| compound | symmetry | system | theory | ω at 50% κph accumulation (100 nm grains) [cm⁻¹] | ω at 90% κph accumulation (100 nm grains) [cm⁻¹] |
|---|---|---|---|---|---|
| melilite-type Ba2MnO7Si2 | - | calculated at 600 K | r2SCAN+U | 48 | 255 |
| BaO10Si3Y2 | P2_1/m, No. 11 | calculated at 300 K | DFT-r2SCAN | 63 | 275 |
| FeMnOTe | P2_1/m, No. 11 | calculated at 300 K | DFT-r2SCAN | 49 | 225 |
| Al2NiS4 | P4_122, No. 91 | calculated at 300 K | DFT-r2SCAN | 86 | 197 |